Calculated properties

## Y3CoSn [No. 11]
r2SCAN meta-GGA results
volume: 26 Å³ per atom

## AuSn [No. 11]
r2SCAN meta-GGA results
plasma frequency: 8.39 eV
rms Fermi velocity: 12.2 ×10⁵ m/s
resistivity times mean free path: 8.89 ×10⁻¹⁶ Ω m²
lowest plasma frequency: 7.83 eV
highest plasma frequency: 8.73 eV
resistivity times mean free path along best axis: 8.26 ×10⁻¹⁶ Ω m²

## Ge2BiGaTe5 [No. 160]
rVV10 results
density of states within about 0.4 eV of the Fermi level: 0.404 states/eV per atom

## TaVIr2Si2 [No. 6]
r2SCAN meta-GGA results
energy above hull: 67 meV/atom
cohesive energy: 6.81 eV/atom
density: 11.33 g/cm³
formation energy with spin-orbit coupling: -0.775 eV/atom

## orthorhombic perovskite LaTmO3, Tm_i center
r2SCAN with HSE06 band edges results
zero phonon line (hole capture at charge +2): 4.63 eV
relaxation energy (hole capture at charge +2): 1.10 eV
emission peak if radiative (hole capture at charge +2): 3.54 eV
emission width at 300 K (hole capture at charge +2): 0.62 eV

## CsRbGeI4 [No. 107]
r2SCAN+rVV10 results
electrons per atom (filled shells, Ge 4p): 1.9
electrons per atom (filled shells, I 5p): 5.4
band centre from the valence band top (filled shells, I 5p): -2.17 eV

## Rh2PdGa2 [No. 127]
r2SCAN meta-GGA results
volume: 14 Å³ per atom

## KTl2SeF [P21/m]
r2SCAN+rVV10 results
electron mass within layers: 0.37 m_e
electron density of states mass: 0.82 m_e
effective density of conduction states at 300 K: 1.9e+19 per cm³
distance to the next conduction band: 0.50 eV
hole mass: 1.5 m_e
hole mass within layers: 1.2 m_e

## Pm2Sm3PuN6 [C2/m]
r2SCAN meta-GGA results
net moment without 4f moments: 4.42 μB per formula unit
magnetisation without 4f moments: 0.27 T
spin polarisation at Fermi level percent without 4f moments: 61

## Ca4O3F2 [No. 12]
PET-OMAD-S (machine-learned potential) results
lowest optical phonon at the zone centre (negative if imaginary): 129.7 cm⁻¹
mean lattice thermal conductivity at 300 K: 6.120 W/(m K)
mean lattice thermal conductivity at 300 K with a single isotope of each element: 6.163 W/(m K)

## Sr7CrTa4V4O24 [No. 16]
r2SCAN+U results
formation energy: -3.1 eV per atom

## Sr6Pd3Zn [P21/m]
r2SCAN meta-GGA results
states at the Fermi level per eV per atom of its element (Sr 4d): 0.51
states at the Fermi level per eV per atom of its element (Pd 4d): 0.074
states at the Fermi level per eV per atom of its element (Zn 3d): 0.004

## C8H6ClNO3 [No. 78]
r2SCAN+rVV10 shifted to the HSE06 gap results
refractive index at long wavelengths: 1.66
electronic permittivity: 2.76
refractive index at 589 nm: 1.68
birefringence at long wavelengths: 0.000
birefringence at 589 nm: 0.001
Abbe number: 45

## FrCaH3 [No. 221]
r2SCAN meta-GGA results
electron density of states mass: 0.86 m_e
effective density of conduction states at 300 K: 2e+19 per cm³
distance to the next conduction band: 1.50 eV
hole mass: 0.85 m_e
hole density of states mass: 3.1 m_e
effective density of valence states at 300 K: 1.4e+20 per cm³

## Cu2SnTe3 [No. 44], under biaxial strain of +1% in the (010) plane
HSE06 hybrid DFT results
volume: 29 Å³ per atom

## Hf3Al2 [P42/mnm]
r2SCAN meta-GGA results
net magnetic moment: 0.0 μB per atom